Calculated properties

[DFT (r2SCAN)] calcite-type ScBO3 (No. 167): thermal expansion contribution to the band gap temperature coefficient at 300 K = -0.09 meV/K, lattice expansion contribution to the zero-point renormalization of the band gap = -43 meV, thermal expansion contribution to the band gap renormalization at 300 K (including zero-point expansion) = -56 meV
[DFT (r2SCAN)] CdGaON (Pca21): thermal expansion contribution to the band gap temperature coefficient at 300 K = -0.06 meV/K, lattice expansion contribution to the zero-point renormalization of the band gap = -21 meV, thermal expansion contribution to the band gap renormalization at 300 K (including zero-point expansion) = -31 meV
[DFT (r2SCAN)] Pb7SnTe8 (Fm-3m): electron-phonon contribution to the band gap temperature coefficient at 300 K (fixed lattice) = 0.02 meV/K, band gap ZPR at fixed lattice parameters = -22 meV, vibrational correction to the static bandgap at 300 K without lattice expansion = -14 meV
[DFT (r2SCAN)] monoclinic Sr2ZnSbN (No. 11): dE_g/dT at 300 K = -0.12 meV/K, energy gap shift due to zero-point motion = -66 meV, band gap renormalization at 300 K = -85 meV, change in band gap from 0 to 300 K = -19 meV, average electronic dielectric constant = 8.10
[DFT (r2SCAN)] Cu6Zn3As4S12 (R3): dE_g/dT at 300 K = -0.37 meV/K, energy gap shift due to zero-point motion = -84 meV, band gap renormalization at 300 K = -151 meV, change in band gap from 0 to 300 K = -67 meV, average electronic dielectric constant = 9.60
[DFT (r2SCAN)] monoclinic MgBe2Se3 (No. 9): thermal expansion contribution to the band gap temperature coefficient at 300 K = 0.05 meV/K, lattice expansion contribution to the zero-point renormalization of the band gap = 16 meV, thermal expansion contribution to the band gap renormalization at 300 K (including zero-point expansion) = 25 meV
[DFT (r2SCAN)] Mg2SiSe4 (Pnma): thermal expansion contribution to the band gap temperature coefficient at 300 K = 0.01 meV/K, lattice expansion contribution to the zero-point renormalization of the band gap = 5 meV, thermal expansion contribution to the band gap renormalization at 300 K (including zero-point expansion) = 6 meV
[DFT (r2SCAN)] wurtzite-derived CdGeN2: thermal expansion contribution to the band gap temperature coefficient at 300 K = -0.10 meV/K, lattice expansion contribution to the zero-point renormalization of the band gap = -45 meV, thermal expansion contribution to the band gap renormalization at 300 K (including zero-point expansion) = -60 meV
[DFT (r2SCAN)] ScGaO3 (C2/c): thermal expansion contribution to the band gap temperature coefficient at 300 K = -0.11 meV/K, lattice expansion contribution to the zero-point renormalization of the band gap = -46 meV, thermal expansion contribution to the band gap renormalization at 300 K (including zero-point expansion) = -62 meV
[DFT (r2SCAN)] ZnO2 (Pa-3): electron-phonon contribution to the band gap temperature coefficient at 300 K (fixed lattice) = -0.84 meV/K, band gap ZPR at fixed lattice parameters = -917 meV, vibrational correction to the static bandgap at 300 K without lattice expansion = -1027 meV
[DFT (r2SCAN)] sodalite-type Ca4Al6O13: dE_g/dT at 300 K = -0.82 meV/K, energy gap shift due to zero-point motion = -863 meV, band gap renormalization at 300 K = -1014 meV, change in band gap from 0 to 300 K = -151 meV, average electronic dielectric constant = 2.60
[DFT (r2SCAN)] BaSr2O3 (P-3m1): thermal expansion contribution to the band gap temperature coefficient at 300 K = 0.07 meV/K, lattice expansion contribution to the zero-point renormalization of the band gap = 13 meV, thermal expansion contribution to the band gap renormalization at 300 K (including zero-point expansion) = 28 meV